Crystal & Symmetry & System & Theory & Remark & Result \\
\hline
PbCa$_{5}$S$_{6}$ & C2/m, #12 & - & DFT-r2SCAN & - & zz component of the Pb electric-field-gradient tensor in its principal axis system 1.26 ×10²¹ V/m²; lead electric field gradient (EFG) asymmetry parameter 0.17 \\
AlZn$_{2}$AuSr & Imm2, #44 & - & DFT-r2SCAN & - & optical reflectivity R at 450 nm 59 %; optical reflectivity R at 550 nm 68 %; optical reflectivity R at 633 nm 71 %; optical reflectivity R at 650 nm 72 % \\
Pd$_{4}$FeW & P4/mmm, #123 & - & DFT-r2SCAN & - & per-atom electron population of the occupied W(5d) states 4.8; barycentre of the filled part of the W 5d band referenced to the Fermi energy -3.03 eV; per-atom electron population of the occupied Fe(3d) states 6.5; barycentre of the filled part of the Fe 3d band referenced to the Fermi energy -3.53 eV; per-atom electron population of the occupied Pd(4d) states 9.3; barycentre of the filled part of the Pd 4d band referenced to the Fermi energy -3.29 eV \\
LaCaTe$_{2}$ & R-3m, #166 & - & r2SCAN+rVV10 & - & worst-axis resistivity scaling figure of merit ρ$_{0}$ × λ 28.1 ×10⁻¹⁶ Ω m² \\
β-Al0.25Ga1.75O3/β-In0.25Ga1.75O3 on β-In0.25Ga1.75O3(−201) & - & - & a dielectric-dependent hybrid+SOC & - & conduction band discontinuity ΔE$_{c}$ (positive if higher in β-In$_{0.25}$Ga$_{1.75}$O$_{3}$) -0.139 eV; theoretical bandgap of β-Al$_{0.25}$Ga$_{1.75}$O$_{3}$ 4.966 eV; theoretical bandgap of β-In$_{0.25}$Ga$_{1.75}$O$_{3}$ 4.757 eV \\
Na3AgO2 & Ibam & Ho on Na's site, site 4a at 0 0 0.25 & r2SCAN with HSE06 band edges & further charges may be stable; 4f levels left out & trap level E$_{t}$ − E$_{v}$ (+2/+1) 1.65 eV; trap depth E$_{c}$ − E$_{t}$ (+2/+1) 0.63 eV; trap level E$_{t}$ − E$_{v}$ (+1/0) 2.09 eV \\
CdBa$_{2}$As$_{2}$ & Cmc2$_{1}$, #36 & - & DFT-r2SCAN & - & powder d$_{eff}$ 11.3 pm/V; maximum SHG coefficient d for parallel pump and harmonic polarizations 19.0 pm/V; Miller's delta 0.019 pm/V \\
Nb$_{2}$Sc & I4/mmm, #139 & - & DFT-r2SCAN & - & B$_{0}$ 104 GPa \\
cesium hexafluoroscandate & P4/mnc, #128 & - & DFT-HSE06 & - & theoretical minimum vertical gap between the valence and conduction bands 8.53 eV; theoretical electronic band gap E$_{g}$ with SOC included 8.40 eV \\
VTe$_{3}$ & Cmcm, #63 & - & DFT (LDA) & - & theoretical band gap 0.00 eV \\
Ru$_{2}$Sr$_{2}$CP$_{2}$ & C2/m, #12 & 99Ru Mössbauer spectrum & DFT-r2SCAN & - & Ru isomer shift δ (vs. Ru metal) -0.14 mm/s; quadrupolar coupling constant at the Ru nucleus 0.14 mm/s; zz component of the Ru electric-field-gradient tensor in its principal axis system 1.87 ×10²¹ V/m²; ruthenium electric field gradient (EFG) asymmetry parameter 0.86 \\
Bi$_{2}$CaO$_{4}$ & C2/m, #12 & - & r2SCAN with HSE06 band edges & - & p-type limit of E$_{F}$ − E$_{V}$ 1.20 eV; n-type Fermi-level limit below the conduction band edge 0.14 eV \\